First-principles data

Crystal, Space group, Method, AFQMC correction to the cohesive energy [eV/atom]
LiGe3SbTe5, Cm, AFQMC on cohesion (against r2SCAN), 0.13
MgTi(BO3)2, R-3, AFQMC on cohesion (against r2SCAN), -0.10
rubidium potassium silver antimonide (RbK2Ag3Sb2), R-3m, AFQMC on cohesion (against r2SCAN+rVV10), -0.14
PbCl2-type BaBrCl, -, AFQMC on cohesion (against r2SCAN+rVV10), -0.14